Simulation summary

r²SCAN run on Th2B2C3 (Pnnm) finished: magnitude of the B quadrupole coupling constant = 1.68 MHz, B NQR frequency ν_NQR (highest line) = 0.961 MHz
r²SCAN run on RbLuO₂ (P6₃/mmc) finished: magnitude of the Lu quadrupole coupling constant = 1609 MHz, Lu NQR frequency ν_NQR (highest line) = 345 MHz, EFG Vzz (O) = -0.20 ×10²¹ V/m², ηQ(O) = 0.00, magnitude of the O quadrupole coupling constant = 0.125 MHz, O NQR frequency ν_NQR (highest line) = 0.037 MHz
r2SCAN+U run on BaMnB2O5 (P21/c) finished: magnitude of the Mn quadrupole coupling constant = 39.0 MHz, Mn NQR frequency ν_NQR (highest line) = 11.6 MHz
r2SCAN+rVV10 run on CaMg₂Br₆ (C2/m) finished: magnitude of the Mg quadrupole coupling constant = 1.19 MHz, Mg NQR frequency ν_NQR (highest line) = 0.340 MHz
r²SCAN run on La₃Mg₃Pd₂In (P6̄2m) finished: magnitude of the Mg quadrupole coupling constant = 0.758 MHz, Mg NQR frequency ν_NQR (highest line) = 0.211 MHz, EFG Vzz (Pd) = 11.0 ×10²¹ V/m², ηQ(Pd) = 0.00, magnitude of the Pd quadrupole coupling constant = 175 MHz, Pd NQR frequency ν_NQR (highest line) = 52.6 MHz
r2SCAN+U run on RbInNpCl6 (P42nm) finished: magnitude of the In quadrupole coupling constant = 23.8 MHz, In NQR frequency ν_NQR (highest line) = 3.95 MHz
r²SCAN run on Y₃Ni₄Ge₂Si₂ (Immm) finished: magnitude of the Ge quadrupole coupling constant = 45.1 MHz, Ge NQR frequency ν_NQR (highest line) = 6.95 MHz, EFG Vzz (Si) = -1.77 ×10²¹ V/m², ηQ(Si) = 0.78
r²SCAN run on KUBS₄ (P2₁/m) finished: magnitude of the B quadrupole coupling constant = 0.262 MHz, B NQR frequency ν_NQR (highest line) = 0.136 MHz
r²SCAN run on Ti₃InN (C2/m) finished: magnitude of the N quadrupole coupling constant = 0.155 MHz, N NQR frequency ν_NQR (highest line) = 0.141 MHz
r²SCAN run on TiPd₁₄Cu (P4/mmm) finished: magnitude of the Cu quadrupole coupling constant = 5.29 MHz, Cu NQR frequency ν_NQR (highest line) = 2.65 MHz
r2SCAN+rVV10 run on C₁₃H₉Cl₂NO₃S (P1̄) finished: magnitude of the S quadrupole coupling constant = 9.64 MHz, S NQR frequency ν_NQR (highest line) = 4.83 MHz
r2SCAN+rVV10 run on Na₃LaSc₂Te₆ (C2/m) finished: magnitude of the Sc quadrupole coupling constant = 1.39 MHz, Sc NQR frequency ν_NQR (highest line) = 0.297 MHz
r²SCAN run on MgZn₂Ga₂ (I4/mmm) finished: magnitude of the Zn quadrupole coupling constant = 16.8 MHz, Zn NQR frequency ν_NQR (highest line) = 5.05 MHz, EFG Vzz (Ga) = -1.70 ×10²¹ V/m², ηQ(Ga) = 0.00, magnitude of the Ga quadrupole coupling constant = 7.04 MHz, Ga NQR frequency ν_NQR (highest line) = 3.52 MHz
r²SCAN run on La₂ZrCo₉ (R3̄m) finished: magnitude of the Zr quadrupole coupling constant = 33.1 MHz, Zr NQR frequency ν_NQR (highest line) = 9.93 MHz
r2SCAN+U run on CoMnAlO₄ (P4₁22) finished: magnitude of the Mn quadrupole coupling constant = 2.37 MHz, Mn NQR frequency ν_NQR (highest line) = 0.675 MHz, EFG Vzz (Al) = -1.21 ×10²¹ V/m², ηQ(Al) = 0.07, magnitude of the Al quadrupole coupling constant = 4.29 MHz, Al NQR frequency ν_NQR (highest line) = 1.29 MHz
r²SCAN run on MgGaGe (R3̄m) finished: magnitude of the Ga quadrupole coupling constant = 10.3 MHz, Ga NQR frequency ν_NQR (highest line) = 5.13 MHz, EFG Vzz (Ge) = -8.02 ×10²¹ V/m², ηQ(Ge) = 0.00, magnitude of the Ge quadrupole coupling constant = 38.0 MHz, Ge NQR frequency ν_NQR (highest line) = 6.33 MHz
r²SCAN run on SrCuSn₆ (P4/mmm) finished: magnitude of the Cu quadrupole coupling constant = 1.11 MHz, Cu NQR frequency ν_NQR (highest line) = 0.554 MHz
r2SCAN+rVV10 run on Rb3KIn2I6 (C2/m) finished: magnitude of the In quadrupole coupling constant = 8.14 MHz, In NQR frequency ν_NQR (highest line) = 1.36 MHz
r²SCAN run on CaCo3B2 (P6/mmm) finished: magnitude of the Co quadrupole coupling constant = 29.7 MHz, Co NQR frequency ν_NQR (highest line) = 6.12 MHz, EFG Vzz (B) = 0.15 ×10²¹ V/m², ηQ(B) = 0.00, magnitude of the B quadrupole coupling constant = 0.148 MHz, B NQR frequency ν_NQR (highest line) = 0.074 MHz
r2SCAN+rVV10 run on KNaBeBr₄ (P2₁/m) finished: magnitude of the Na quadrupole coupling constant = 0.974 MHz, Na NQR frequency ν_NQR (highest line) = 0.514 MHz, EFG Vzz (Be) = -0.046 ×10²¹ V/m², ηQ(Be) = 0.51, magnitude of the Be quadrupole coupling constant = 0.059 MHz, Be NQR frequency ν_NQR (highest line) = 0.031 MHz
r2SCAN+rVV10 run on Ba₂ZnBiAs (P2₁/m) finished: magnitude of the Bi quadrupole coupling constant = 261 MHz, Bi NQR frequency ν_NQR (highest line) = 39.8 MHz, EFG Vzz (As) = 9.18 ×10²¹ V/m², ηQ(As) = 0.93, magnitude of the As quadrupole coupling constant = 69.0 MHz, As NQR frequency ν_NQR (highest line) = 39.2 MHz
r²SCAN run on Mn₂Pd₈In (C2/m) finished: magnitude of the In quadrupole coupling constant = 60.2 MHz, In NQR frequency ν_NQR (highest line) = 9.72 MHz
r²SCAN run on ZrCuAu (I4mm) finished: magnitude of the Cu quadrupole coupling constant = 7.29 MHz, Cu NQR frequency ν_NQR (highest line) = 3.64 MHz
r²SCAN run on CaNi (Pnma) finished: magnitude of the Ni quadrupole coupling constant = 9.83 MHz, Ni NQR frequency ν_NQR (highest line) = 4.92 MHz
r²SCAN run on CaMgGa₂ (P4/mmm) finished: magnitude of the Mg quadrupole coupling constant = 0.307 MHz, Mg NQR frequency ν_NQR (highest line) = 0.092 MHz, EFG Vzz (Ga) = -3.47 ×10²¹ V/m², ηQ(Ga) = 0.00, magnitude of the Ga quadrupole coupling constant = 14.4 MHz, Ga NQR frequency ν_NQR (highest line) = 7.18 MHz
r²SCAN run on ScTiRuRh (P4mm) finished: magnitude of the Ti quadrupole coupling constant = 1.23 MHz, Ti NQR frequency ν_NQR (highest line) = 0.263 MHz, EFG Vzz (Ru) = 3.07 ×10²¹ V/m², ηQ(Ru) = 0.00, magnitude of the Ru quadrupole coupling constant = 34.1 MHz, Ru NQR frequency ν_NQR (highest line) = 10.2 MHz
r²SCAN run on CrCo2Ni6 (Fmmm) finished: magnitude of the Co quadrupole coupling constant = 18.0 MHz, Co NQR frequency ν_NQR (highest line) = 3.83 MHz
r²SCAN run on NbCrMn4 (F-43m) finished: magnitude of the Cr quadrupole coupling constant = 0.620 MHz, Cr NQR frequency ν_NQR (highest line) = 0.310 MHz, EFG Vzz (Mn) = -2.37 ×10²¹ V/m², ηQ(Mn) = 0.85, magnitude of the Mn quadrupole coupling constant = 18.9 MHz, Mn NQR frequency ν_NQR (highest line) = 5.13 MHz
r²SCAN run on Mg₂Ni₂Sn (Immm) finished: magnitude of the Ni quadrupole coupling constant = 5.36 MHz, Ni NQR frequency ν_NQR (highest line) = 2.79 MHz, EFG Vzz (Sn) = 25.0 ×10²¹ V/m², ηQ(Sn) = 0.68
r²SCAN run on Fe₁₄CoGe (Cmmm) finished: magnitude of the Ge quadrupole coupling constant = 9.46 MHz, Ge NQR frequency ν_NQR (highest line) = 1.48 MHz
r2SCAN+rVV10 run on Rb₂Li₂PaSe₄ (C2/m) finished: magnitude of the Li quadrupole coupling constant = 0.040 MHz, Li NQR frequency ν_NQR (highest line) = 0.021 MHz
r²SCAN run on Ba₂InO₃Cl (P4/nmm) finished: magnitude of the Cl quadrupole coupling constant = 2.67 MHz, Cl NQR frequency ν_NQR (highest line) = 1.33 MHz